DFT results

Calculations on trigonal Al₄Ga₂Sb₅P (P3m1) with DFT (PBEsol) yield an enthalpy of formation of -0.13 eV/atom.

With hybrid DFT (HSE06), we obtain for CdLuAsS (R3m) (remark: without LO-TO splitting) a top zone-centre optical mode of 283 cm^-1.

With DFT (r2SCAN), we obtain for monoclinic IrCa₂SrO₆ (P2₁/c) an electron effective mass along c of 4.2 m₀ and an electron effective mass me* along the b direction of 5.0 m₀.

With DFT (r2SCAN), we obtain for BaSr4U3O14 (Cmce) a K/G of 2.11, a longitudinal sound velocity vL of 5.00 km s⁻¹, a vt of 2.70 km s⁻¹, an average speed of sound of 3.01 km s⁻¹, a Debye temperature TD of 354 K and a minimal lattice thermal conductivity (k_min) of 0.90 W/m-K.

Calculations on tetragonal B₂PN (P-4m2) with MACE-MPA-0 (machine-learned potential) (remark: doubtful: it relaxed to a cell whose proportions differ from the given one's by over 8%) yield a minimum optical phonon frequency ω_min at the Γ point (imaginary modes negative) of 313.3 cm^-1.

Calculations on hexagonal Al₃Ir₂CoZr₃ (P-62m) with r2SCAN with spin–orbit coupling yield an orbital magnetic moment of cobalt with spins along [210] of 0.043 μB.

Calculations on Mg3Si9B36C (R3m) with DFT (r2SCAN) yield a hull distance of 0.0 meV per atom, a crystal binding energy relative to isolated atoms of 5.80 eV/atom and a mass per unit volume of 2.51 g/cm^3.

Calculations on orthorhombic AuLiSe (Fddd) with DFT (r2SCAN) yield a mh* (∥ c) of 0.57 m₀, a hole effective mass along the a axis of 0.95 m₀ and an effective hole mass parallel to b of 1.1 m₀.

Calculations on tetragonal VGaLi₂O₄ (I-4) with r2SCAN+SOC yield a magnetic moment of 0.25 μ_B/atom.

Calculations on tetragonal SnHgRb₂Te₄ (I-42m) with HSE06 with spin–orbit coupling yield a relaxation-time-normalized electrical conductivity of the undoped crystal at 600 K of 0.00024 ×10¹⁸ per Ω m s and a relaxation-time-normalized electrical conductivity of the undoped crystal at 900 K of 0.012 ×10¹⁸ per Ω m s.

With r2SCAN+rVV10, we obtain for CoRhTe4 (P2/m) a Co 3d projected DOS at the Fermi level (states/eV per Co atom) of 0.60, a Rh 4d projected DOS at the Fermi level (states/eV per Rh atom) of 0.30, a Te 5s projected DOS at the Fermi level (states/eV per Te atom) of 0.013 and a Te 5p projected DOS at the Fermi level (states/eV per Te atom) of 0.47.

With r2SCAN+U shifted to the HSE06 gap, we obtain for monoclinic FeNaKO₃ (C2/c) a principal refractive index at 589 nm (30° from a) of 1.87, a b-axis refractive index at 589 nm of 2.23 and a principal index of refraction at λ = 589 nm with vibration direction 22° from c of 2.42.

With r2SCAN with spin–orbit coupling, we obtain for orthorhombic GaCo₃ (Pmmn) a spin magnetization of 1.24 T.

Calculations on tetragonal Zn₅CuZr (P4/mmm) with DFT (r2SCAN) yield a bare Drude plasma energy of 5.15 eV, a smallest principal Drude plasma energy ħω_p of 5.03 eV, a lowest bulk plasmon energy of 13.99 eV, a solar absorptance of an opaque sample of 41 %, a visible light transmittance of a 10 nm film of 31 % and a spectral width of the indefinite-permittivity range of 0.00 eV.

Calculations on rhombohedral PtBa₂Si (R3m) with r2SCAN+rVV10 yield a volume-normalised absorption cross-section of a small spherical particle in water over 400–700 nm of 36 μm²/μm³ and a volume-normalised absorption cross-section of a small spherical particle in water over 700–1350 nm of 6.8 μm²/μm³.

With DFT (r2SCAN), we obtain for tetragonal Ag₄SbS₅ (I4/m) (remark: metallic, and in good metals electrons carry most of the heat) a K/G of 3.01, a longitudinal sound velocity vL of 4.13 km s⁻¹, a vt of 1.98 km s⁻¹, an average speed of sound of 2.23 km s⁻¹, a Debye temperature TD of 247 K and a minimal lattice thermal conductivity (k_min) of 0.63 W/m-K.